{"compound": "Nb3Ba2KO10", "space_group": "I4mm", "method": "r²SCAN", "total magnetization per formula unit [Bohr magnetons]": 0.00}
{"compound": "Sn7PtCs8I8O48", "space_group": "P312", "method": "r2SCANh", "total magnetization per formula unit [Bohr magnetons]": 0.00}
{"compound": "AuFe2Zn", "space_group": "P4/mmm", "method": "optB88-vdW", "remark": "another spin order may be lower", "total magnetization per formula unit [Bohr magnetons]": 5.15}
{"compound": "AgErTe2", "space_group": "P3m1", "method": "r2SCAN+rVV10", "remark": "4f moments left out", "total magnetization per formula unit [Bohr magnetons]": 0.00}
{"compound": "Sc2LaO4", "space_group": "Cmcm", "method": "r²SCAN", "total magnetization per formula unit [Bohr magnetons]": 0.00}
{"compound": "Bi4Mg2EuSr", "space_group": "Cmcm", "method": "r²SCAN", "remark": "another spin order may be lower", "total magnetization per formula unit [Bohr magnetons]": 6.92}
{"compound": "PbMgP2Se6", "space_group": "R3", "method": "r2SCAN+rVV10", "total magnetization per formula unit [Bohr magnetons]": 0.00}
{"compound": "CuMnCl3", "space_group": "R-3", "method": "r2SCAN+U+rVV10", "total magnetization per formula unit [Bohr magnetons]": 0.00}
{"compound": "MoTa2SnTeSe2S3", "space_group": "P-1", "method": "r²SCAN", "total magnetization per formula unit [Bohr magnetons]": 0.00}
{"compound": "GdScO3 (gadolinium scandate)", "space_group": "Pnma", "method": "HSE", "remark": "other calculations of this phase find no net moment", "total magnetization per formula unit [Bohr magnetons]": 7.0}
{"compound": "AlMn3", "space_group": "Fm-3m", "method": "LDA", "remark": "not the ground state", "total magnetization per formula unit [Bohr magnetons]": 2.76}
{"compound": "PaFeRbO4", "space_group": "Imma", "method": "r2SCAN+U", "total magnetization per formula unit [Bohr magnetons]": 0.00}